Within HSE06 hybrid DFT, sillenite-type Bi₁₂SiO₂₀ (on the r2SCAN structure) is found to have a computed band gap of 3.6 eV. Experiment gives it a band gap of 3.4 eV (80 K, photocurrent excitation).